r²SCAN predicts that CuHoSb2 (P4/nmm, No. 129) has a resistivity rise at 300 K of 0.35 % per K, a resistivity at 77 K of 4.0 μΩ cm, a resistivity of 8nm wire along best of three axes at 300 K of 35 μΩ cm, a current weighted mean free path at 300 K of 9.7 nm, a Drude lifetime at 300 K of 9.2 fs and an electronic thermal conductivity by Wiedemann Franz at 300 K of 36 W/(m K).

r²SCAN predicts that In3Pt2 (P-3m1, No. 164) has a resistivity rise at 300 K of 0.34 % per K, a resistivity at 77 K of 1.9 μΩ cm, a resistivity of 8nm wire along best of three axes at 300 K of 24 μΩ cm, a current weighted mean free path at 300 K of 21 nm, a Drude lifetime at 300 K of 18 fs and an electronic thermal conductivity by Wiedemann Franz at 300 K of 80 W/(m K).

r²SCAN gives RhNi2La4 (Fdd2, No. 43) a resistivity rise at 300 K of 0.34 % per K, a resistivity at 77 K of 76 μΩ cm, a resistivity of 8nm wire along best of three axes at 300 K of 310 μΩ cm, a current weighted mean free path at 300 K of 1.1 nm, a Drude lifetime at 300 K of 3.1 fs and an electronic thermal conductivity by Wiedemann Franz at 300 K of 2.2 W/(m K).

r²SCAN predicts that Ga5Zr3 (Cmcm, No. 63) has a resistivity rise at 300 K of 0.36 % per K, a resistivity at 77 K of 6.4 μΩ cm, a resistivity of 8nm wire along best of three axes at 300 K of 56 μΩ cm, a current weighted mean free path at 300 K of 6.3 nm, a Drude lifetime at 300 K of 13 fs and an electronic thermal conductivity by Wiedemann Franz at 300 K of 18 W/(m K).

PBEsol+SOC gives AlPtZr (P-62c, No. 190) a resistivity rise at 300 K of 0.36 % per K, a resistivity at 77 K of 28 μΩ cm, a resistivity of 8nm wire along best of three axes at 300 K of 79 μΩ cm, a current weighted mean free path at 300 K of 2.7 nm, a Drude lifetime at 300 K of 9.9 fs and an electronic thermal conductivity by Wiedemann Franz at 300 K of 4.7 W/(m K).

r²SCAN predicts that D019 Ir3W has a resistivity rise at 300 K of 0.36 % per K, a resistivity at 77 K of 2.6 μΩ cm, a resistivity of 8nm wire along best of three axes at 300 K of 22 μΩ cm, a current weighted mean free path at 300 K of 6.8 nm, a Drude lifetime at 300 K of 11 fs and an electronic thermal conductivity by Wiedemann Franz at 300 K of 41 W/(m K).

r²SCAN predicts that La8GeAs3Se4 (R-3m, No. 166) has a resistivity rise at 300 K of 0.35 % per K, a resistivity at 77 K of 3.9 μΩ cm, a resistivity of 8nm wire along best of three axes at 300 K of 54 μΩ cm, a current weighted mean free path at 300 K of 11 nm, a Drude lifetime at 300 K of 16 fs and an electronic thermal conductivity by Wiedemann Franz at 300 K of 32 W/(m K).

r²SCAN predicts that B2 CuY has a resistivity rise at 300 K of 0.35 % per K, a resistivity at 77 K of 4.0 μΩ cm, a resistivity of 8nm wire along best of three axes at 300 K of 27 μΩ cm, a current weighted mean free path at 300 K of 6.2 nm, a Drude lifetime at 300 K of 8.8 fs and an electronic thermal conductivity by Wiedemann Franz at 300 K of 38 W/(m K).

r²SCAN gives TbCoSi2 (Cmcm) a resistivity rise at 300 K of 0.38 % per K, a resistivity at 77 K of 3.6 μΩ cm, a resistivity of 8nm wire along best of three axes at 300 K of 23 μΩ cm, a current weighted mean free path at 300 K of 5.3 nm, a Drude lifetime at 300 K of 9.0 fs and an electronic thermal conductivity by Wiedemann Franz at 300 K of 29 W/(m K).

r²SCAN gives In8NiY2 (P4/mmm, No. 123) a resistivity rise at 300 K of 0.35 % per K, a resistivity at 77 K of 3.4 μΩ cm, a resistivity of 8nm wire along best of three axes at 300 K of 28 μΩ cm, a current weighted mean free path at 300 K of 9.5 nm, a Drude lifetime at 300 K of 11 fs and an electronic thermal conductivity by Wiedemann Franz at 300 K of 41 W/(m K).